Computed values

crystal	space group	method	width of the hyperbolic region [eV]	average interband ε₂ between 800 and 2500 nm
Sr2Rh3PtAs4	P-4m2	r²SCAN	0.00	31
ThCr2Si2-type LaPd₂As₂	-	r²SCAN	0.00	27
La2Pt4Ga3Ge	P-4m2	r²SCAN	0.00	42
GaAl	P-1	r²SCAN	0.00	81